DFT results

crystal  space group  system  theory  remark  result
La8Sb5As  No. 82  -  r2SCAN+rVV10  -  per-atom electron population of the occupied La(5d) states 2.2; occupied La 5d band centre relative to EF -2.07 eV; per-atom electron population of the occupied La(4f) states 0.2; occupied La 4f band centre relative to EF -1.74 eV; per-atom electron population of the occupied Sb(5s) states 1.5; occupied Sb 5s band centre relative to EF -9.27 eV
Cd3Hg2S3Te2  I-4m2  +2.4% uniaxial strain along [001], other dimensions held  LDA  -  theoretical band gap 0.00 eV
Er2Ti3Si4  No. 92  -  r²SCAN  -  C_abs/V of a small sphere in water (400–700 nm) 15 μm²/μm³; C_abs/V of a small sphere in water (700–1350 nm) 6.3 μm²/μm³
Zr4Zn2O  No. 12  -  r²SCAN  -  11 component of the elastic stiffness tensor in Voigt notation 197 GPa; 12 component of the elastic stiffness tensor in Voigt notation 105 GPa; 13 component of the elastic stiffness tensor in Voigt notation 86.2 GPa; 22 component of the elastic stiffness tensor in Voigt notation 214 GPa; 23 component of the elastic stiffness tensor in Voigt notation 85.0 GPa; 33 component of the elastic stiffness tensor in Voigt notation 216 GPa
Ca3MgAsSe2Cl  No. 71  -  PET-OMAD-S (machine-learned potential)  -  polycrystalline shear wave velocity 2.889 km/s; elastic-constant Debye temperature TD 330.9 K
ZnAl4O7  C2/c  -  r²SCAN  -  modulus of hydrostatic compression 142 GPa
Sr2RhTaO6  No. 87  Ta-site vacancy (VTa)  DD-RSH-CAM  -  trap level Et − Ev (4−/5−) 1.91 eV; trap depth Ec − Et (4−/5−) 2.31 eV
CaZnGa2Al  I-4m2  +3% biaxial strain in the (001) plane  PET-OMAD-S (machine-learned potential)  without LO-TO splitting  maximum zone-center phonon frequency (no LO-TO splitting) 262 cm⁻¹
Ag4Cl3Br  No. 121  -  SevenNet-0 (machine-learned potential)  -  E_form -0.51 eV atom⁻¹
U2NBiSe2  P-4m2  -  SevenNet-0 (machine-learned potential)  -  lowest Γ-point phonon frequency excluding acoustic modes (imaginary reported as negative) -200.6 cm⁻¹
film of Fe2O3(10-11) on TmN(100)  -  -  r2SCAN+rVV10  -  work per unit area to separate the interface into two free surfaces 1.71 J m⁻²; shortest interfacial contact distance 1.96 Å; interfacial dipole energy 1.36 eV
CuGaSnTe4  No. 82  same cell size and shape as CuAlSnTe4  r²SCAN  -  lowest Γ-point phonon frequency excluding acoustic modes (imaginary reported as negative) 54.73 cm⁻¹
K2CoBr2Cl4  No. 12  -  r2SCAN+U+rVV10  -  real part of the relative permittivity at 633 nm 2.0; imaginary part of the dielectric function at 633 nm 0.97
CdSiN2  No. 122  -  r2SCAN+D3(BJ)-ATM  without LO-TO splitting  maximum zone-center phonon frequency (no LO-TO splitting) 928 cm⁻¹
Ba2Rh3PdSb4  No. 115  -  r²SCAN  -  Vzz(Ba) 1.37 ×10²¹ V/m²; asymmetry parameter of the electric field gradient at Ba 0.63; size of the Ba NMR quadrupolar coupling CQ 7.83 MHz; highest zero-field quadrupole resonance frequency of the Ba nuclei 4.17 MHz; Vzz(Pd) 3.77 ×10²¹ V/m²; asymmetry parameter of the electric field gradient at Pd 0.00
Sr2AgAu  Pmc21  -  r²SCAN  -  per-atom electron population of the occupied Ag(4d) states 9.9; occupied Ag 4d band centre relative to EF -5.09 eV; per-atom electron population of the occupied Au(5d) states 9.9; occupied Au 5d band centre relative to EF -4.61 eV